DFT results

| formula | symmetry | case | functional | atomic volume [A^3/atom] |
|---|---|---|---|---|
| AgAlCd2Se4 | P1, triclinic | P1 ordering, 50% unlike pairs | HSE06 | 26.9 |
| MgZn3STe3 | Amm2 | -1% uniaxial strain along [100] | PET-OMat-S (machine-learned potential) | 28.2 |
| HfLiTi | P4/nmm, tetragonal | - | MS-PBEl | 19.7 |
| ZrMoN | P4/nmm | at 4 GPa | MACE-MPA-0 (machine-learned potential) | 13.4 |
| PtTa4 | C2/m, monoclinic | - | PET-OMat-S (machine-learned potential) | 17.6 |
| C6Ca | P6_3/mmc, hexagonal | - | r²SCAN | 10.3 |
| Au3Ti2Zr3 | P6_3/mcm, hexagonal | - | r²SCAN | 19.3 |
| ScCoBC | Pmc21 | - | PBEsol | 10.7 |